First-principles data

[r2SCAN+U] rhombohedral LaFeF6 [R-3]: unit cell volume (hexagonal axes) = 286.1 Å³, number of formula units Z = 3
[SCAN+rVV10] hexagonal close-packed platinum: cell volume = 29.72 Å³, number of atoms in the cell = 2, volume per atom = 14.86 Å³